DFT results

- In2GaAl2As5 (Imm2): HSE06 calculated widest band gap in the vicinity of the Fermi level 1.349 eV, calculated E_LUMO − E_HOMO 1.349 eV
- Rb2BaUSe4 (P2/m): r2SCAN+rVV10 size of the spin moment per uranium atom with spin-orbit interaction included 1.89 μ_B, total spin magnetic moment with spin-orbit coupling 1.91 μB per formula unit
- Cs3RbCu2P2 (Pm), -3.6% biaxial strain in the (100) plane: PBEsol (remark: without LO-TO splitting) maximum zone-center phonon frequency (no LO-TO splitting) 350 cm^-1
- Ru2HfSi (Fm-3m), absolute temperature 300 K: r2SCAN median phonon mean free path for heat conduction 28 nm, median speed of heat-carrying phonons 2.6 km/s, τ_median of heat-conducting phonons 11 ps
- In4HgS3 (P2/c): PBEsol cell volume per atom 23 Å³ per atom
- Pd2Se3 (Pmmn): r2SCAN+rVV10 interlayer sliding barrier 3.13 meV/Å^2, sliding barrier ΔE_slide (larger value if there are two inequivalent gaps) 3.13 meV/Å^2
- SrMnO(BO3) (Pnma), absolute temperature 300 K: r2SCAN+U a-axis κ_ph within one 100 nm crystallite 2.2 W m⁻¹ K⁻¹, lattice thermal conductivity along the b axis within a single 100 nm grain 3.0 W m⁻¹ K⁻¹, c-axis κ_ph within one 100 nm crystallite 2.4 W m⁻¹ K⁻¹
- La6SeBr8 (R-3): r2SCAN+rVV10 small-sphere absorption in water over the 400–700 nm range 39 μm²/μm³, small-sphere absorption in water over the 700–1350 nm range 16 μm²/μm³
- Pd3AuZn4 (P4/mmm): PET-OMat-S (machine-learned potential) (remark: without LO-TO splitting) maximum zone-center phonon frequency (no LO-TO splitting) 196 cm^-1
- RbC4N5 (P21/c), S substituting for N (S(N)), reduced coordinates (0.12, 0.63, 0.91), position 4e: DD-RSH-CAM (1+/0) donor level above the valence band 4.23 eV, (1+/0) donor level below the conduction band 3.01 eV
- KLaUS4 (Imma): r2SCAN+rVV10 ΔH_f -2.0 eV per atom
- LaSc2O4 (Fd-3m): r2SCAN interband ε_2 at 0.5 eV 1.3, interband ε_2 at 0.75 eV 1.1, interband ε_2 at 1 eV 1.2, interband ε_2 at 1.25 eV 0.83, interband ε_2 at 1.5 eV 0.95, interband ε_2 at 2 eV 0.49